Calculated properties

At the DFT-PBE level, ScTaAlC (P63mc) shows a total magnetic moment per atom of 0.0 Bohr magnetons per atom.
According to DFT (r2SCAN), Ba₂Pt (Pa3̄, #205) has a total magnetic moment per atom of 0.0 Bohr magnetons per atom.
According to vdW-DF-cx, antimony monoiodide (SbI) (Pnma, #62) has a total magnetic moment per atom of 0.0 Bohr magnetons per atom.
According to r2SCAN+D4, LiGaS2 (Pna21) has a total magnetic moment per atom of 0.0 Bohr magnetons per atom.